First-principles data

formula & space group & case & expt. & functional & remark & result \\
\hline
Ga2SiS & I-42d, tetragonal & S(i), in the growth that favours it most & - & r²SCAN with HSE06 band edges & further charges may be stable & formation energy with Fermi level in mid gap 2.43 eV \\
TiMnCo2Ir2Al2 & P-4m2 & - & - & DFT-r2SCAN & - & site moments (Ti) -0.32 μB; site moments (Mn) 3.38 μB; site moments (Co) 1.23 μB; site moments (Ir) 0.08 μB \\
Pa4OsRh3 & Pmm2, orthorhombic & - & - & DFT-r2SCAN & - & unscreened plasma energy of free electrons 4.28 eV; least unscreened plasma energy over polarisations 3.14 eV; lowest plasmon 14.33 eV; sunlight absorbed by an opaque piece 42 %; daylight through a 10 nm film 19 %; width of hyperbolic range 0.00 eV \\
CuNiF4 & Pc & - & - & r²SCAN+U & - & volume 11.1 Å³/atom \\
LiTlTe2 & I-42d, tetragonal & - & - & r²SCAN shifted to the HSE06 gap+SOC & - & computed onset above band gap 0.05 eV; onset of direct absorption at 10 per μm 1.81 eV; direct absorption at 589 nm 29 per μm; efficiency of an ideal solar cell 0.5 μm thick by direct absorption 31.5 % \\
Tb2Ir2Pb & C2/c, monoclinic & (11-3) slab & - & DFT-r2SCAN & - & work function 3.73 eV \\
KY(BH4)4 & Cmcm, orthorhombic & free carriers (electrons) & - & HSE06+SOC & - & Seebeck coefficient at 600 K (doping 1e+18 per cm³) -669 μV/K; Seebeck coefficient at 600 K (doping 1e+19 per cm³) -471 μV/K; Seebeck coefficient at 600 K (doping 1e+20 per cm³) -276 μV/K; Seebeck coefficient at 600 K (doping 1e+21 per cm³) -102 μV/K \\
chalcopyrite CdGeP2 & - & - & band gap 1.8 eV & B3PW91 & - & computed band gap 1.97 eV \\
Nb3Be2Ge2 & Immm, orthorhombic & spin-orbit: if heavy & - & phonons alone in r²SCAN, at 300 K & - & phonon-limited resistivity at 300 K in r2SCAN, with any correction for spin-orbit coupling 25.34 μΩ cm; mean free path of electrons at 300 K in r2SCAN, with any correction for spin-orbit coupling 7.0 nm \\
Ca2Ir4GaGe3 & P-4m2, tetragonal & - & - & DFT-r2SCAN & - & reflectance (450 nm) 53 %; reflectance (550 nm) 51 %; reflectance (633 nm) 56 %; reflectance (650 nm) 56 % \\
Mg5CuAg2 & Pbam, orthorhombic & - & - & DFT-r2SCAN & - & states at the Fermi level per eV per atom of its element (Cu 3d) 0.048; states at the Fermi level per eV per atom of its element (Ag 4d) 0.023 \\
ordered Ba1.5Sr1.5SbN & P63/mmc, hexagonal & C(Sb), site 2a at 0 0 0 & - & r²SCAN+rVV10 with HSE06 band edges & - & zero phonon line (hole capture at charge -1) 0.84 eV; relaxation energy (hole capture at charge -1) 0.31 eV; mean phonon energy (hole capture at charge -1) 27 meV; lower bound on the Huang Rhys factor (hole capture at charge -1) 11.4; classical barrier to nonradiative capture (hole capture at charge -1) 0.23 eV; emission peak if radiative (hole capture at charge -1) 0.53 eV \\
CsMgScI6 & P312 & - & - & r²SCAN shifted to the HSE06 gap+SOC & - & refractive index at 589 nm (across c) 2.01; refractive index at 589 nm (along c) 1.96 \\
Er2Os3Ga10 & P4/mbm, tetragonal & - & - & DFT-r2SCAN & - & shear modulus 87.1 GPa; Young's modulus 217 GPa; Poisson ratio 0.25; density 10.8 g/cm³; hydrostatic bulk modulus 143 GPa; universal anisotropy index 0.21 \\
wurtzite BP & - & +2.25% shear strain between [1-100] and [11-20] & unstrained BP (zincblende, F-43m): electron mass 0.67 m_e (300 K) & DFT-r2SCAN & - & electron effective mass 0.31 m_e \\
NbRh2Zn & P4/mmm, tetragonal & - & - & vdW-DF2 & - & lowest optical phonon at the zone centre (negative if imaginary) 94.01 cm⁻¹ \\
a-SiBPOx (Si:B:P = 60:34:6) & - & - & - & DFT-r2SCAN & a learned potential made the glass & static dielectric constant 3.645 \\
rhombohedral Ca3SiO5 & R3m, rhombohedral & - & - & DFT-r2SCAN & - & electron density of states mass 0.52 m_e; effective density of conduction states at 300 K 9.4e+18 per cm³; distance to the next conduction band 1.35 eV; hole mass 7.7 m_e; hole density of states mass 11 m_e; effective density of valence states at 300 K 8.9e+20 per cm³ \\
ordered LiMg0.5Cd0.5P & I-42d, tetragonal & - & - & DFT-r2SCAN & - & volume 18.4 Å³/atom \\
GdCr2SbO6 & Pc, monoclinic & - & - & DFT-HSE06 & - & computed band gap 3.37 eV \\
ZnGa2Bi2 & P4/mbm, tetragonal & - & - & DFT-r2SCAN & - & interband ε2 (3 eV) 5.8; interband ε2 (5 eV) 4.5 \\
Y2ScB6 & Pbam & - & - & DFT-r2SCAN & - & volume 11.6 Å³/atom \\
Zr3Pd4Bi2Sb2 & I-42m, tetragonal & free carriers (electrons) & - & r²SCAN+SOC & The undoped crystal's own electrons and holes change the coefficient by 10 μV/K or more up to 10¹⁸ per cm³ at 600 K and up to 10¹⁹ at 900 K, and the second set's often at heavier doping and lower temperature too. Those values hang on the gap, and on giving electrons and holes the same relaxation time. HSE06 gives these bands a gap of 0.78 eV & Seebeck coefficient at 300 K (doping 1e+18 per cm³) -506 μV/K; Seebeck coefficient at 300 K (doping 1e+19 per cm³) -316 μV/K; Seebeck coefficient at 300 K (doping 1e+20 per cm³) -168 μV/K; Seebeck coefficient at 300 K (doping 1e+21 per cm³) -59 μV/K \\
F-43m ZnS(110) with an Ima2 Ca2Ga2O5(010) overlayer & - & - & - & r²SCAN+rVV10 with HSE06 band edges & - & valence offset (film less substrate) -1.14 eV; conduction offset (film less substrate) -0.538 eV \\
FeNbTe3 & P21/m, monoclinic & start: HSE06 & - & spin-polarised G0W0@HSE06 (with r²SCAN+U's spin-orbit coupling added) & - & splitting of the conduction edge between the spins by G0W0 from HSE06 with spin-orbit coupling 0.00 eV; margin from the conduction edge up to the lowest empty d level by G0W0 from HSE06 with spin-orbit coupling 0.00 eV \\
a-SiMgOx (Si:Mg = 62:38) & - & - & - & a learned potential & - & density 2.482 g/cm³; number density 74.498 atoms/nm³; mean coordination of the cations 4.250 \\
a-Hf-Y-Zr-O-N (cation ratio Hf:Y:Zr = 35:34:31, N/(N+O) = 0.34) & - & - & - & r²SCAN+rVV10 & a learned potential made the glass & density 6.847 g/cm³; Young's modulus 131.966 GPa; mean coordination of the cations 5.910; mean bond length 2.202 Å; formation energy -3.014 eV/atom \\
Zn3InAlO6 & R3m, rhombohedral & - & - & DFT-r2SCAN & signs depend on the cell's orientation & ions' part of the Pockels coefficient (r33) 0.19 pm/V; ions' part of the Pockels coefficient (r22) -0.24 pm/V; ions' part of the Pockels coefficient (r13) 0.06 pm/V; ions' part of the Pockels coefficient (r51) 0.03 pm/V \\
CuRh(SO4)2 & C2/m & - & - & DFT-HSE06 & - & sizes of the largest moments within atomic spheres (Cu) 0.28 μB; sizes of the largest moments within atomic spheres (Rh) 0.26 μB \\
CaZr3Rh4 & R-3m, rhombohedral & - & - & DFT-r2SCAN & - & wavelength (dip in reflectance) 440 nm; reflectance (dip in reflectance) 38 % \\
Sr2V0.733Ir0.267O4 & I4/mmm, tetragonal & random solid solution & - & r²SCAN+U & One of its two starts of the spins gave no result, and may have been far lower, so its energies are only upper limits & mean sizes of spin moments in atomic spheres (V) 0.61 μB; mean sizes of spin moments in atomic spheres (Ir) 0.18 μB \\
Au4GaSn & C2/m & - & - & DFT-r2SCAN & - & resistivity times mean free path along worst axis 13.7 ×10⁻¹⁶ Ω m² \\